Computed values

| compound | symmetry | functional | remark | result |
|---|---|---|---|---|
| Li2Mg2SbBi | P4mm | PET-OMat-S (machine-learned potential) | - | conventional cell volume 150.5 Å³; number of formula units Z 1; volume per atom 25.08 Å³ |
| hcp cadmium metal | P6_3/mmc | MACE-MPA-0 (machine-learned potential) | - | unit cell volume (2 atoms) 45.99 Å³; volume per atom 23.00 Å³ |
| NaSrPd4Si4 | Cmmm | r2SCAN meta-GGA | - | cell volume V 356.0 Å³; number of formula units Z 2 |
| MnAl5 | Amm2 | TM | - | cell volume V (12 atoms) 167.7 Å³; volume per atom 13.97 Å³ |
| LiZrCoSi | P4_2/mmc | MACE-MPA-0 (machine-learned potential) | - | unit-cell volume 108.2 Å³; number of formula units Z 2; volume per atom 13.52 Å³ |
| TiSn3O8 | Pmmm | DFT (PBEsol) | - | cell volume (Z = 1) 125.5 Å³ |
| LaSc3O6 | R3 | r²SCAN-L | doubtful: the cell isn't fully relaxed | unit cell volume (hexagonal axes) 382.0 Å³; number of atoms in the cell 30; volume per atom 12.73 Å³ |
| TlYGe2O7 | C2 | HSE06 hybrid DFT | - | unit cell volume (Z = 2) 306.5 Å³ |
| BiAlO3 | P4mm | MACE-MPA-0 (machine-learned potential) | - | cell volume V 61.88 Å³; number of formula units Z 1; volume per atom 12.38 Å³ |
| VAsP | Pnma | DFT (PBE) | - | volume of the conventional unit cell (12 atoms) 172.7 Å³ |
| ordered Ag2Mg0.5Cd0.5GeTe4 | P-4 | r2SCAN meta-GGA | - | unit cell volume 514.1 Å³; number of atoms in the cell 16; volume per atom 32.13 Å³ |
| Ga3AlN3Sb | P3m1 | optB86b-vdW | - | conventional cell volume 121.4 Å³; number of atoms in the cell 8 |
| BaNb2O6 | C2/m | HISS+SOC | - | cell volume V 278.9 Å³; number of formula units Z 2 |
| SrBe(CN2)2 | Pbcn | r2SCAN meta-GGA | - | volume of the conventional unit cell 417.3 Å³; number of atoms in the cell 32; volume per atom 13.04 Å³ |
| strontium zirconium oxide | Pnma | DFT (PBEsol) | - | unit cell volume 273.2 Å³; number of formula units Z 4 |
| rock-salt scandium mononitride | Fm-3m | DFT (PBE) | - | conventional cell volume (Z = 4) 92.23 Å³; volume per atom 11.53 Å³ |
| B2 titanium aluminide | Pm-3m | EAM (force field) | - | conventional cell volume 35.24 Å³; number of atoms in the cell 2 |
| TiNi2Pt | P4/mmm | mBEEF | - | unit-cell volume 49.87 Å³; number of formula units Z 1; volume per atom 12.47 Å³ |
| LiSiSe | P-3m1 | r²SCAN+rVV10 | - | volume of the unit cell (6 atoms) 122.9 Å³; volume per atom 20.49 Å³ |
| Nb2Mo4Zn3C3 | C2/c | r2SCAN meta-GGA | - | unit-cell volume (Z = 4) 649.4 Å³ |
| gallium(III) nitride | P6_3/mmc | MACE-MPA-0 (machine-learned potential) | - | volume of the unit cell 38.74 Å³; number of formula units Z 2; volume per atom 9.685 Å³ |
| Si5Ge | P2_1 | r2SCAN meta-GGA | - | unit-cell volume (Z = 2) 224.8 Å³ |
| AgHg2GaTe4 | I-4 | r²SCAN+rVV10 | - | volume of the unit cell (16 atoms) 517.9 Å³ |
| SnSi2 | P2/m | GFN1-xTB (tight binding) | - | unit cell volume (Z = 4) 300.3 Å³; volume per atom 25.03 Å³ |